{"compound": "Li4RaBi2", "space_group": "R-3m, #166", "method": "r2SCAN shifted to the HSE06 gap+SOC", "calculated energy difference ΔE (absorption onset minus band gap) [eV]": 0.40, "direct absorption onset at α = 10 μm⁻¹ [eV]": 1.54, "optical absorption coefficient for vertical transitions at a wavelength of 589 nm [per μm]": 30, "ideal solar cell efficiency for a 0.5 μm thick absorber with direct absorption only [%]": 4.5}
{"compound": "B5N2P2As", "space_group": "I-4m2", "system": "at 5 GPa", "method": "HSE", "calculated band gap Eg [eV]": 1.05}
{"compound": "NbMoCo6", "space_group": "Pmm2, #25", "method": "r²SCAN", "calculated band gap Eg [eV]": 0.00}
{"compound": "cubic Y2O3", "space_group": "Ia-3", "system": "Ca on Y's site next to a vacancy of Y", "method": "r²SCAN", "remark": "the host may rearrange around Ca_Y–v_Y(-1)", "transition level ε(1−/3−) measured from the VBM [eV]": 1.36}
{"compound": "ordered In0.75Al0.25Sb", "space_group": "P-43m, #215", "method": "r2SCAN+rVV10", "electric field gradient asymmetry η at the antimony nucleus": 0.00, "magnitude of e²qQ/h at the Sb site [MHz]": 33.6, "highest ν_NQR(Sb) [MHz]": 10.1}
{"compound": "BaCa2Br6", "space_group": "P-31m", "method": "HSE", "frequency of the lowest Γ-point optical mode (negative values denote imaginary frequencies) [cm⁻¹]": 28.03}
{"compound": "BaPtV2O8", "space_group": "C2/m, #12", "method": "HSE", "calculated band gap Eg [eV]": 3.30}
{"compound": "CaZn2P2", "space_group": "P-3m1, #164", "system": "under uniaxial strain of +4.5% in the [11-20] direction, other dimensions fixed", "method": "DD-PBE0", "calculated minimum direct band gap [eV]": 1.305}
{"compound": "Ni2Ge/AlSb(001) interface", "method": "r2SCAN with HSE06 band edges", "remark": "this method failed a lab check: a barrier's change between two contacts on one III–V crystal; this method failed a lab check: a barrier's change between two nitrides or other such compounds on Si or Ge", "φBn [eV]": 0.93, "φBp [eV]": 0.65}
{"compound": "LaCu2Ga", "space_group": "R-3m, #166", "method": "PET-OMat-S (machine-learned potential)", "ΘD (elastic) [K]": 260.9}
{"compound": "ReO3-type CaHfF6", "method": "r²SCAN", "r2SCAN gap without SOC [eV]": 8.25}
{"compound": "ScFe2Ge2", "space_group": "I4/mmm, #139", "method": "r²SCAN", "C11 [GPa]": 161, "C12 [GPa]": 108, "C13 [GPa]": 81.7, "C33 [GPa]": 218, "C44 [GPa]": 56.6, "C66 [GPa]": 85.1}
{"compound": "mercury(I) sulfate", "space_group": "P2/c, #13", "method": "HSE06, corrected for spin-orbit coupling", "formation enthalpy [eV atom⁻¹]": -1.01, "expt.": "formation enthalpy -743.09 kJ/mol (298 K)"}
{"compound": "ordered Zr0.5Ti0.5O2", "space_group": "I4_1md, #109", "system": "at 9 gigapascals", "method": "revTPSS", "average volume per atom [Å^3/atom]": 11.3}
{"compound": "KScIn2F6", "space_group": "Fm-3m, #225", "method": "r²SCAN", "ρ [g/cm3]": 3.89, "formation energy with respect to competing phases [meV per atom]": 138, "atomisation energy per atom [eV atom⁻¹]": 4.46}
{"compound": "InGa2AlSb2As2", "space_group": "Cm, #8", "method": "GGA-PBEsol", "frequency of the lowest Γ-point optical mode (negative values denote imaginary frequencies) [cm⁻¹]": 43.28}